DFT results

GGA-PBE run on hexagonal dysprosium nickel phosphide Dy2Ni12P7 in P-6 finished: unit cell volume = 259.8 Å³, number of formula units Z = 1
MACE-MPA-0 (machine-learned potential) run on trigonal potassium molybdenum fluoride K2MoF6 in P-3m1 finished: volume of the conventional unit cell = 150.9 Å³, number of atoms in the cell = 9
SevenNet-l3i5 (machine-learned potential) run on tetragonal Nb-Mo-Al compound Nb3MoAl4 in I4mm finished: volume of the conventional unit cell (Z = 2) = 265.6 Å³
r²SCAN run on tetragonal Mg-Ta-Ni compound MgTa2Ni9 in P4/mmm finished: unit-cell volume = 142.7 Å³, number of formula units Z = 1